DFT results

crystal	space group	functional	unit cell volume (Z = 2) [Å³]
monoclinic MgGe3O7	C2	MACE-MPA-0+D3(BJ) (machine-learned potential)	249.0